Within r2SCAN+rVV10, triclinic C3H4N4 (P-1, #2) is found to have a constant-volume heat capacity (Cv, 50 K) of 25 J/(mol K), a constant-volume heat capacity (Cv, 100 K) of 46 J/(mol K), a constant-volume heat capacity (Cv, 200 K) of 73 J/(mol K), a constant-volume heat capacity (Cv, 298 K) of 102 J/(mol K), a constant-volume heat capacity (Cv, 600 K) of 172 J/(mol K) and a constant-volume heat capacity (Cv, 1000 K) of 216 J/(mol K). AuBe5-type Ni5Zr (F-43m, #216) was studied in r2SCAN, where its energy above hull (E_hull) equals 0.0 meV/atom, its cohesive energy equals 5.13 eV atom⁻¹, its DOS(EF) equals 0.68 per eV per atom, its unrenormalized Sommerfeld coefficient γ0 equals 9.66 mJ/(mol K²) and its D_calc equals 8.70 g cm⁻³. In the lab, Ni5Zr (F-43m) shows a Sommerfeld coefficient of 34.5 mJ/(mol K²) (AuBe5 type). orthorhombic O4PdSb (Cmmm, #65) was studied in r2SCAN, where its energy above hull (E_hull) equals 34 meV/atom, its cohesive energy equals 4.02 eV atom⁻¹, its DOS(EF) equals 0.19 per eV per atom, its unrenormalized Sommerfeld coefficient γ0 equals 2.64 mJ/(mol K²), its D_calc equals 6.98 g cm⁻³ and its formation energy E_f calculated with spin–orbit coupling (SOC) equals -1.014 eV atom⁻¹. MoAs2 (C2/m) (started as C2/m) was studied in PET-OMAD-S (machine-learned potential), where its lowest optical-branch frequency at the BZ center (negative for an imaginary mode) equals 138.6 1/cm, its average linear thermal expansion coefficient at 300 K equals 9.419 ppm/K, its thermodynamic Grüneisen parameter γth at 300 K equals 1.727, its heat capacity Cp at 300 K equals 70.53 J/(mol K) and its entropy S at T = 298.15 K equals 88.05 J/(mol K). Within r2SCAN, trigonal P2YbZn2 (P-3m1, #164) is found to have a constant-volume heat capacity (Cv, 50 K) of 38.0 J/(mol K), a constant-volume heat capacity (Cv, 100 K) of 75.0 J/(mol K), a constant-volume heat capacity (Cv, 200 K) of 106.0 J/(mol K), a constant-volume heat capacity (Cv, 298 K) of 115.5 J/(mol K), a constant-volume heat capacity (Cv, 600 K) of 122.5 J/(mol K) and a constant-volume heat capacity (Cv, 1000 K) of 124.0 J/(mol K). tetragonal AuORb (I4/mmm, #139) was studied in r2SCAN, where its constant-volume heat capacity (Cv, 50 K) equals 33.3 J/(mol K), its constant-volume heat capacity (Cv, 100 K) equals 48.3 J/(mol K), its constant-volume heat capacity (Cv, 200 K) equals 60.6 J/(mol K), its constant-volume heat capacity (Cv, 298 K) equals 66.6 J/(mol K), its constant-volume heat capacity (Cv, 600 K) equals 72.3 J/(mol K) and its constant-volume heat capacity (Cv, 1000 K) equals 73.8 J/(mol K). Within r2SCAN, tetragonal LaPt2Y2 (P4/mbm, #127) is found to have an energy above hull (E_hull) of 93 meV/atom, a cohesive energy of 5.73 eV atom⁻¹, a DOS(EF) of 0.93 per eV per atom, an unrenormalized Sommerfeld coefficient γ0 of 10.95 mJ/(mol K²), a D_calc of 9.52 g cm⁻³ and a formation energy E_f calculated with spin–orbit coupling (SOC) of -1.009 eV atom⁻¹. Within r2SCAN, NiPt5Ag2 (I4/mmm) is found to have an energy above hull (E_hull) of 57 meV/atom, a cohesive energy of 4.88 eV atom⁻¹, a DOS(EF) of 0.81 per eV per atom, an unrenormalized Sommerfeld coefficient γ0 of 15.36 mJ/(mol K²), a D_calc of 17.01 g cm⁻³ and a formation energy E_f calculated with spin–orbit coupling (SOC) of -0.022 eV atom⁻¹. triclinic Al2AuCu6 (P-1, #2) was studied in r2SCAN, where its energy above hull (E_hull) equals 28 meV/atom, its cohesive energy equals 3.95 eV atom⁻¹, its DOS(EF) equals 0.27 per eV per atom, its unrenormalized Sommerfeld coefficient γ0 equals 5.76 mJ/(mol K²), its D_calc equals 9.15 g cm⁻³ and its formation energy E_f calculated with spin–orbit coupling (SOC) equals -0.179 eV atom⁻¹. cubic Al2CuNi (Fm-3m, #225) was studied in r2SCAN, where its energy above hull (E_hull) equals 24 meV/atom, its cohesive energy equals 4.40 eV atom⁻¹, its DOS(EF) equals 0.22 per eV per atom, its unrenormalized Sommerfeld coefficient γ0 equals 2.08 mJ/(mol K²) and its D_calc equals 5.97 g cm⁻³. Sr2PtSbO6 (C2/m) was studied in r2SCAN, where its constant-volume heat capacity (Cv, 50 K) equals 40 J/(mol K), its constant-volume heat capacity (Cv, 100 K) equals 95 J/(mol K), its constant-volume heat capacity (Cv, 200 K) equals 163 J/(mol K), its constant-volume heat capacity (Cv, 298 K) equals 198 J/(mol K), its constant-volume heat capacity (Cv, 600 K) equals 233 J/(mol K) and its constant-volume heat capacity (Cv, 1000 K) equals 243 J/(mol K). hexagonal HfSrZn4 (P6/mmm, #191) was studied in r2SCAN, where its energy above hull (E_hull) equals 0.0 meV/atom, its cohesive energy equals 2.64 eV atom⁻¹, its DOS(EF) equals 0.37 per eV per atom, its unrenormalized Sommerfeld coefficient γ0 equals 5.28 mJ/(mol K²), its D_calc equals 7.14 g cm⁻³ and its formation energy E_f calculated with spin–orbit coupling (SOC) equals -0.296 eV atom⁻¹. Within r2SCAN, rhombohedral AlBPt3 (R-3c, #167) is found to have an energy above hull (E_hull) of 6 meV/atom, a cohesive energy of 5.99 eV atom⁻¹, a DOS(EF) of 0.14 per eV per atom, an unrenormalized Sommerfeld coefficient γ0 of 1.70 mJ/(mol K²), a D_calc of 15.18 g cm⁻³ and a formation energy E_f calculated with spin–orbit coupling (SOC) of -0.585 eV atom⁻¹. Within r2SCAN, Sc4SiSe2 (Cmcm) is found to have an energy above hull (E_hull) of 89 meV/atom, a cohesive energy of 4.96 eV atom⁻¹, a DOS(EF) of 0.63 per eV per atom, an unrenormalized Sommerfeld coefficient γ0 of 10.43 mJ/(mol K²) and a D_calc of 4.12 g cm⁻³. orthorhombic CoGa4La (Cmcm, #63) was studied in r2SCAN, where its energy above hull (E_hull) equals 41 meV/atom, its cohesive energy equals 3.82 eV atom⁻¹, its DOS(EF) equals 0.37 per eV per atom, its unrenormalized Sommerfeld coefficient γ0 equals 5.16 mJ/(mol K²) and its D_calc equals 7.28 g cm⁻³. Within r2SCAN, HfZr3Pd2 (P4mm) is found to have an energy above hull (E_hull) of 0.0 meV/atom, a cohesive energy of 5.77 eV atom⁻¹, a DOS(EF) of 0.60 per eV per atom, an unrenormalized Sommerfeld coefficient γ0 of 8.52 mJ/(mol K²), a D_calc of 9.29 g cm⁻³ and a formation energy E_f calculated with spin–orbit coupling (SOC) of -0.497 eV atom⁻¹. Within r2SCAN, Sc5Co4Zn (P4/mmm) is found to have an energy above hull (E_hull) of 4 meV/atom, a cohesive energy of 4.38 eV atom⁻¹, a DOS(EF) of 0.42 per eV per atom, an unrenormalized Sommerfeld coefficient γ0 of 10.0 mJ/(mol K²) and a D_calc of 5.40 g cm⁻³. Within r2SCAN+rVV10, vacancy-ordered double perovskite rubidium hexachloropalladate (Rb2PdCl6) is found to have a vibrational entropy S_vib at T = 50 K of 55.8 J/(mol K), a vibrational entropy S_vib at T = 100 K of 138.6 J/(mol K), a vibrational entropy S_vib at T = 200 K of 260.1 J/(mol K), a vibrational entropy S_vib at T = 298 K of 342.0 J/(mol K), a vibrational entropy S_vib at T = 600 K of 494.1 J/(mol K) and a vibrational entropy S_vib at T = 1000 K of 607.5 J/(mol K). A (101) film of Ti3MoCo2 (about 9 Å thick ({310} on the underlying cubic axes), with Ru for the outermost Co) was studied in PBEsol+DMFT, where its electronic specific heat coefficient equals 23.160 mJ/(mol K²). rhombohedral CaNi4S8 (R-3m, #166) was studied in PBEsol+DMFT, where its electronic specific heat coefficient equals 26.47 mJ/(mol K²). Within PBEsol+DMFT, hexagonal MoPt3Ru3Ta (P-6m2, #187) is found to have an electronic specific heat coefficient of 13.072 mJ/(mol K²). Within r2SCAN, hexagonal CaIn6Mg (P-6m2, #187) is found to have an energy above hull (E_hull) of 62 meV/atom, a cohesive energy of 2.48 eV atom⁻¹, a DOS(EF) of 0.45 per eV per atom, an unrenormalized Sommerfeld coefficient γ0 of 8.56 mJ/(mol K²) and a D_calc of 6.20 g cm⁻³. BeSiP2 (I-42d) was studied in r2SCAN, harmonic, where its edge wavenumber ratio ν_high/ν_low for the first gap in the r2SCAN lattice vibration spectrum (1 in the absence of a gap) equals 1.14, its r2SCAN zero-point vibrational energy equals 71.0 meV/atom and its r2SCAN vibrational entropy at 298 K equals 64.4 J/(mol K). Within PBEsol+DMFT, cubic In2NNi6 (Fm-3m, #225) is found to have an electronic specific heat coefficient of 11.790 mJ/(mol K²).